DFT results

Sr3Ag4Sn4 (Immm, orthorhombic) was studied in r2SCAN, where its ρ_calc equals 6.70 g cm⁻³, its formation energy ΔEcp relative to the most competing phases equals 32 meV atom⁻¹, its atomization energy per atom equals 3.17 eV atom⁻¹ and its density of states at the Fermi energy equals 0.54 per eV per atom.

Lu(10-10)/SiO2(110) (I-42d) was studied in r2SCAN+rVV10 with HSE06 band edges (remark: this method failed a lab check: a barrier's change between two metals on one substrate), where its n-type Schottky barrier equals 2.29 eV and its p-type Schottky barrier equals 5.54 eV.

Within r2SCAN, Ti2WSn (P4/mmm, tetragonal) is found to have a stiffness matrix element C11 of 291 GPa, a stiffness matrix element C12 of 78.6 GPa, a stiffness matrix element C13 of 130 GPa, a stiffness matrix element C33 of 232 GPa, a stiffness matrix element C44 of 130 GPa and a stiffness matrix element C66 of 54.5 GPa.

Within r2SCAN, Ba2Pt4Zn3Ge (P-4m2, tetragonal) is found to have an imaginary part of the dielectric constant due to interband transitions at 3 eV of 10 and an imaginary part of the dielectric constant due to interband transitions at 5 eV of 5.4.

Within vdW-DF-C09, Hg4SnS5 (R-3m) is found to have a V/N of 21.1 A^3/atom.

LaTiSi (P4/nmm) was studied in PET-OMAD-S (machine-learned potential), where its lowest zone-center optical phonon frequency (negative if imaginary) equals 58.91 cm⁻¹.

La3YO6 (P3m1, trigonal) was studied in MACE-MPA-0 (machine-learned potential) (remark: without LO-TO splitting), where its highest optical phonon frequency at Γ equals 533 cm⁻¹.

N on Ge's site in gamma-Ge3N4 (Fd-3m) (site 8a at 0.12 0.12 0.12) was studied in HSE06 (remark: further charges may be stable), where its transition level ε(+/-) measured from the VBM equals 2.05 eV, its transition level ε(+/-) measured down from the CBM equals 1.39 eV, its transition level ε(-/2-) measured from the VBM equals 3.40 eV and its transition level ε(-/2-) measured down from the CBM equals 0.04 eV.

Rb2CuMnSe4 (Fddd, orthorhombic) was studied in r2SCAN+rVV10 shifted to the HSE06 gap, where its refractive index in the long-wavelength limit equals 3.66, its high-frequency dielectric constant equals 13.4, its index of refraction at 589 nm equals 2.40, its birefringence in the long-wavelength limit equals 1.403, its 589 nm birefringence equals 0.807 and its direct absorption onset at α = 1 μm⁻¹ equals 0.41 eV.

NdZn5 (P6/mmm, hexagonal) was studied in r2SCAN, where its stiffness matrix element C11 equals 129 GPa, its stiffness matrix element C12 equals 70.4 GPa, its stiffness matrix element C13 equals 54.2 GPa, its stiffness matrix element C33 equals 172 GPa and its stiffness matrix element C44 equals 65.4 GPa.

Within DD-RSH-CAM, the V(O) defect in lanthanum zirconium oxide pyrochlore (Wyckoff position 48f (0.42, 0.12, 0.12)) (remark: further charges may be stable) is found to have a transition level ε(-/2-) measured from the VBM of 5.67 eV and a transition level ε(-/2-) measured down from the CBM of 1.06 eV.

Electrons in LiBH4 (Pnma) was studied in HSE06+SOC, where its Seebeck coefficient α for a doping density of 1e+18/cm³ at 600 K equals -789 μV/K, its Seebeck coefficient α for a doping density of 1e+19/cm³ at 600 K equals -591 μV/K, its Seebeck coefficient α for a doping density of 1e+20/cm³ at 600 K equals -393 μV/K and its Seebeck coefficient α for a doping density of 1e+21/cm³ at 600 K equals -202 μV/K.